DFT results

formula; system; method; total magnetic moment in charge state +2 [μ_B]; total magnetic moment in charge state 0 [μ_B]; total magnetic moment in charge state -2 [μ_B]
m-hafnium dioxide; oxygen interstitial neighboring substitutional zirconium on the hafnium site; HSE06; 0; 0; 0